{"formula": "LuF3", "sg": "Pm-3m", "xc": "r2SCAN meta-GGA", "unit-cell volume (4 atoms) [Å³]": 77.60}
{"formula": "Nb4InGa", "sg": "C2/m", "xc": "DFT (PBEsol)", "volume of the unit cell [Å³]": 213.0, "number of formula units Z": 2}
{"formula": "ordered NbS₁.₅Se₀.₅", "sg": "P3m1, trigonal", "xc": "GFN1-xTB (tight binding)", "cell volume V (12 atoms) [Å³]": 197.2}
{"formula": "CNb₂O₂Ta", "sg": "Cm, monoclinic", "xc": "r2SCAN meta-GGA", "conventional cell volume (12 atoms) [Å³]": 137.1}
{"formula": "cubic AlLaO₃", "xc": "DFT-LDA", "unit cell volume (5 atoms) [Å³]": 52.51}
{"formula": "AuCu₃", "sg": "I4/mmm, tetragonal", "xc": "HSE06 hybrid DFT", "unit-cell volume [Å³]": 107.6, "number of atoms in the cell": 8, "volume per atom [Å³]": 13.46}
{"formula": "Ni₃Sb", "sg": "Pmmn, orthorhombic", "xc": "DFT (PBE)", "unit cell volume [Å³]": 103.8, "number of atoms in the cell": 8}
{"formula": "cubic perovskite O₃RuSr", "xc": "SevenNet-0 (machine-learned potential)", "remark": "not the ground state", "unit cell volume [Å³]": 63.11, "number of atoms in the cell": 5}
{"formula": "O₁₆Sn₃TiZr₄", "sg": "Pmm2, orthorhombic", "xc": "rigid-ion Morse (force field)", "unit-cell volume (Z = 1) [Å³]": 293.7, "volume per atom [Å³]": 12.24}
{"formula": "Ca₄GaSb", "sg": "Pnma, orthorhombic", "xc": "r2SCAN meta-GGA", "unit cell volume (24 atoms) [Å³]": 733.7}
{"formula": "SrAs2Se4", "sg": "P1", "xc": "HSE06 hybrid DFT", "volume of the unit cell [Å³]": 210.7, "number of formula units Z": 1}
{"formula": "Nb₂SSe₃", "sg": "P3̄m1, trigonal", "xc": "PBE+D3(BJ)", "conventional cell volume [Å³]": 246.7, "number of formula units Z": 2}
{"formula": "HfO₄Sn", "sg": "Cmmm, orthorhombic", "xc": "DFT (PBEsol)", "unit-cell volume [Å³]": 148.4, "number of formula units Z": 2, "volume per atom [Å³]": 12.36}
{"formula": "Cd3GeAs2S2", "sg": "P-4m2", "xc": "r2SCAN meta-GGA", "cell volume V [Å³]": 203.1, "number of formula units Z": 1}
{"formula": "Ga₂InPt₃", "sg": "P6/mmm, hexagonal", "xc": "DFT (PBEsol)", "volume of the unit cell (6 atoms) [Å³]": 108.7}
{"formula": "dehydroxylated pyrophyllite (Al₂O₁₁Si₄)", "sg": "P1̄, triclinic", "xc": "SevenNet-0+D3(BJ) (machine-learned potential)", "unit cell volume (17 atoms) [Å³]": 223.4}
{"formula": "As₂HfNbSi₂", "sg": "P4mm, tetragonal", "xc": "MS1", "conventional cell volume (Z = 1) [Å³]": 99.96, "volume per atom [Å³]": 16.66}
{"formula": "ordered Si₀.₅Sn₀.₅", "sg": "F4̄3m, cubic", "xc": "MACE-MPA-0 (machine-learned potential)", "unit cell volume (8 atoms) [Å³]": 218.3, "volume per atom [Å³]": 27.29}
{"formula": "CuF₈W", "sg": "Pnma, orthorhombic", "xc": "r²SCAN+rVV10", "unit cell volume [Å³]": 524.0, "number of atoms in the cell": 40, "volume per atom [Å³]": 13.10}
{"formula": "MnCoAs", "sg": "P4/nmm", "xc": "MACE-MPA-0 (machine-learned potential)", "unit cell volume [Å³]": 82.23, "number of atoms in the cell": 6, "volume per atom [Å³]": 13.71}
{"formula": "tetragonal BCr₂", "xc": "r2SCAN meta-GGA", "conventional cell volume (12 atoms) [Å³]": 110.8}
{"formula": "V2AlN", "sg": "P63/mmc", "xc": "PET-OMat-S (machine-learned potential)", "unit cell volume [Å³]": 94.44, "number of formula units Z": 2}
{"formula": "In3AsS2", "sg": "Immm", "xc": "r2SCAN meta-GGA", "unit cell volume (Z = 2) [Å³]": 269.4}
{"formula": "CuPdSnZn", "sg": "I4̄m2, tetragonal", "xc": "rev-vdW-DF2", "unit-cell volume (Z = 2) [Å³]": 129.9}
{"formula": "AuS", "sg": "Imma", "xc": "r2SCAN meta-GGA", "cell volume V [Å³]": 465.8, "number of formula units Z": 8}
{"formula": "TiAsO4F", "sg": "C2/m", "xc": "HSE06 hybrid DFT", "volume of the unit cell (Z = 4) [Å³]": 385.0, "volume per atom [Å³]": 13.75}
{"formula": "pyrite-type PdSe₂", "xc": "DFT (PBE)", "unit cell volume [Å³]": 246.2, "number of formula units Z": 4, "volume per atom [Å³]": 20.52}
{"formula": "N₂Sr", "sg": "I4/mmm, tetragonal", "xc": "rev-vdW-DF2", "cell volume [Å³]": 91.81, "number of atoms in the cell": 6, "volume per atom [Å³]": 15.30}
{"formula": "Zr2GaS4", "sg": "P2/m", "xc": "PET-OMat-S (machine-learned potential)", "unit cell volume [Å³]": 168.7, "number of atoms in the cell": 7}
{"formula": "As₄CdGa₄S", "sg": "R3m, rhombohedral", "xc": "r²SCAN+rVV10", "cell volume (hexagonal axes) [Å³]": 688.2, "number of formula units Z": 3}
{"formula": "CuNbRhRu", "sg": "P4mm, tetragonal", "xc": "r2SCAN meta-GGA", "unit-cell volume (4 atoms) [Å³]": 56.87}
{"formula": "AgPt", "sg": "P4/nmm, tetragonal", "xc": "DFT (PBEsol)", "unit cell volume (Z = 2) [Å³]": 62.81}